DFT results

NbO (Pm-3m)
functional: r²SCAN
net magnetic moment: 0.00 μB/formula unit

Mn2TiO5 (Cmcm)
functional: r²SCAN+U
magnetic moment: 0.00 μB per formula unit

Lu2Mn3NiSn4 (C222)
functional: GGA-PBEsol
remark: another spin order may be lower
total spin moment: 7.67 μB/formula unit

TlTaTe2 (P-6m2)
functional: r²SCAN
magnetic moment: 0.00 μB/formula unit

BaCaBe4N4 (I422)
functional: r²SCAN+rVV10
total spin moment per formula unit: 0.00 μB

NaSbTe2 (R-3m)
functional: r²SCAN
net moment m per formula unit: 0.00 μ_B

KNa2FeO3 (Pnma)
functional: r²SCAN+U
magnetic moment: 0.00 μB/formula unit

RbMnMo2O8 (C2/m)
functional: r²SCAN+U
total spin moment: 0.00 μB/formula unit